First-principles data

## K2Zn3Sb3 (P63/mcm)
r2SCAN+rVV10 results
unit cell volume: 548.6 Å³
number of formula units Z: 2

## SnCd7Mg8O16 (P-1)
r2SCANh results
unit cell volume: 361.0 Å³
number of formula units Z: 1

## AlCl3 (C2/m)
HSEsol results
unit cell volume: 382.1 Å³
number of atoms in the cell: 16

## CdHgTe2 (R3m)
HSEsol results
unit cell volume (hexagonal axes): 407.4 Å³
number of formula units Z: 3

## Cu2SnS3 (Cc)
r2SCAN+rVV10 results
unit cell volume: 473.3 Å³
number of formula units Z: 4
volume per atom: 19.72 Å³

## Ni2CoTe2 (Ibam)
r2SCAN+rVV10 results
unit cell volume: 319.3 Å³
number of formula units Z: 4

## CaPd2SnSi (I4mm)
HSE results
unit cell volume: 199.9 Å³
number of atoms in the cell: 10

## SnMg2GeSe6 (R3)
vdW-DF-cx results
unit cell volume (hexagonal axes): 727.8 Å³
number of atoms in the cell: 30